Calculations on Tl₃TaSeS₃ in R3m, #160 with r2SCAN+rVV10 yield a Tl 6s electron count per atom (filled states) of 1.9, a band center ε_6s − E_VBM of occupied Tl states of -3.90 eV, a Tl 6p electron count per atom (filled states) of 1.0, a Ta 5d electron count per atom (filled states) of 3.6, a Se 4p electron count per atom (filled states) of 4.5 and a band center ε_4p − E_VBM of occupied Se states of -1.63 eV.
Calculations on La₈RuPd₂C in P2/m, #10 with r2SCAN yield a Pd 4d electron count per atom (filled states) of 9.2, an occupied Pd 4d band center relative to the Fermi level of -3.82 eV, a C 2p electron count per atom (filled states) of 3.1 and an occupied C 2p band center relative to the Fermi level of -1.93 eV.
Calculations on Na₅InS₄ in P2₁/m, #11 with r2SCAN yield an In 5s electron count per atom (filled states) of 0.9, a band center ε_5s − E_VBM of occupied In states of -5.64 eV, an In 5p electron count per atom (filled states) of 1.6, a S 3p electron count per atom (filled states) of 5.1 and a band center ε_3p − E_VBM of occupied S states of -1.13 eV.
Calculations on C₁₂H₈FeN₄S₂ in C2/c, #15 with r2SCAN+rVV10 yield a H 1s electron count per atom (filled states) of 0.6, a band center ε_1s − E_VBM of occupied H states of -7.04 eV, a S 3p electron count per atom (filled states) of 4.2 and a band center ε_3p − E_VBM of occupied S states of -3.60 eV.
Calculations on CaCoCl₄ in Cmcm, #63 with r2SCAN+U+rVV10 yield a Co 3d electron count per atom (filled states) of 7.2, a band center ε_3d − E_VBM of occupied Co states of -3.01 eV, a Cl 3p electron count per atom (filled states) of 5.7 and a band center ε_3p − E_VBM of occupied Cl states of -1.95 eV.